Crystal, Symmetry, Theory, Remark, Result
NbVFe4, F-43m, r²SCAN, -, unit cell volume (24 atoms) 312.2 Å³
ScRh2Zn5, R-3m, r²SCAN, -, "cell volume (hexagonal axes, 48 atoms) 700.8 Å³"
HfVC, Pmn21, optB86b-vdW, -, volume of the conventional unit cell (6 atoms) 80.12 Å³
Ca2Pd5Zn2Ga, P4/mbm, r²SCAN, -, unit cell volume 341.6 Å³; number of atoms in the cell 20; volume per atom 17.08 Å³
NbCrSi, P-62m, r²SCAN, -, volume of the unit cell (9 atoms) 132.2 Å³
Y5Ge4, C2/m, r2SCAN+D3(BJ)-ATM, -, cell volume V (Z = 2) 423.4 Å³; volume per atom 23.52 Å³
CoPtGa2O6, R-3m, r2SCAN+U, -, "unit cell volume (hexagonal axes, Z = 3) 342.9 Å³"
SbAuNiSn, P3m1, MACE-MPA-0 (machine-learned potential), -, unit cell volume (4 atoms) 82.66 Å³
Ga2AlN2P, P3m1, OFR2, -, volume of the conventional unit cell (6 atoms) 82.62 Å³
KNaLi2Ti2Cr2Se8, C2/m, SevenNet-0 (machine-learned potential), -, unit cell volume 668.1 Å³; number of formula units Z 2
cesium hexafluoroarsenate, F-43m, r²SCAN, -, cell volume V 741.4 Å³; number of formula units Z 4; volume per atom 23.17 Å³
Ti2VSi2Ge, Cmmm, PET-MAD-S 1.6 (machine-learned potential), -, unit cell volume (12 atoms) 172.2 Å³
Al2BP3, P3m1, r²SCAN, -, unit cell volume (Z = 1) 105.4 Å³
PtF3, R-3c, MACE-MPA-0 (machine-learned potential), doubtful: it relaxed to a cell whose proportions differ from the given one's by over 8%, volume of the conventional unit cell (hexagonal axes) 362.1 Å³; number of atoms in the cell 24
Mn2SSe, R-3m, r²SCAN, -, unit cell volume (hexagonal axes) 221.7 Å³; number of formula units Z 3; volume per atom 18.48 Å³
InAu3O2, Cmme, r2SCAN+D4, -, volume of the unit cell (24 atoms) 449.2 Å³
Sr4Mn3O10, I4/mmm, r2SCAN+U, -, volume of the unit cell 399.2 Å³; number of formula units Z 2
Cu2MgMn2O6, C2/m, r2SCAN+U, -, volume of the conventional unit cell 252.3 Å³; number of formula units Z 2; volume per atom 11.47 Å³
lithium indium diselenide, I4/mcm, r²SCAN, -, unit cell volume (Z = 4) 384.3 Å³
ZnCrF6, R-3, MACE-MPA-0 (machine-learned potential), -, cell volume V (hexagonal axes) 328.2 Å³; number of formula units Z 3; volume per atom 13.68 Å³
TlSr12Cu11Sc12Se36, Imm2, r²SCAN, -, volume of the unit cell (Z = 2) 3325 Å³
SrMoF6, C2/m, GGA-PBEsol, -, cell volume V 229.9 Å³; number of atoms in the cell 16; volume per atom 14.37 Å³
BaLa4Cu4FeO13, P4/m, r2SCAN+U, -, cell volume (23 atoms) 289.8 Å³
Sc3BN, Imm2, r²SCAN, -, unit cell volume (10 atoms) 158.0 Å³
ErSF, P4/nmm, r²SCAN, -, unit cell volume 93.90 Å³; number of atoms in the cell 6
rhombohedral BiAlO3, -, PET-OMAD-S (machine-learned potential), -, "cell volume V (hexagonal axes, 30 atoms) 330.5 Å³"
RuCo8Ni, P3m1, PET-OMat-S (machine-learned potential), -, unit cell volume 112.2 Å³; number of atoms in the cell 10
ordered Sn0.5Ge0.5O2, P21/c, r2SCANh, -, cell volume V 126.1 Å³; number of atoms in the cell 12
ordered Zr3Sn0.5Si0.5, Pm-3, MS-B86bl, -, unit-cell volume (8 atoms) 169.3 Å³; volume per atom 21.16 Å³
Zr5CSb3, P63/mcm, r²SCAN, -, volume of the unit cell (18 atoms) 359.3 Å³
Y4Ni2Zn3, Cmmm, r²SCAN, -, unit-cell volume 373.7 Å³; number of atoms in the cell 18; volume per atom 20.76 Å³
PtAl3, P63/mmc, OFR2, -, unit cell volume 125.6 Å³; number of formula units Z 2